Computed values

At the r2SCAN level, BaCa5Au6 [P2/m] shows a volume-normalised absorption cross-section of a small spherical particle in water over 400–700 nm of 34 μm²/μm³ and a volume-normalised absorption cross-section of a small spherical particle in water over 700–1350 nm of 7.0 μm²/μm³.

According to HSE06, InAlN2 [#160] (+1.6% biaxial strain in the (10-10) plane) has a calculated band gap of 1.73 eV. In experiments on Al0.5In0.5N (alloy, wurtzite, P63mc), the optical gap is 2.56 eV (film, sputtered on sapphire, degenerate n-type 10^20-10^21 cm-3, Burstein-Moss shifted).

At the r2SCAN level, the silicon(001)–palladium hydride interface shows a γ_int of -0.90 J m⁻².

According to r²SCAN+rVV10, LaSc3O6 [#54] (no spin) has a calculated minimum direct energy gap of 3.87 eV.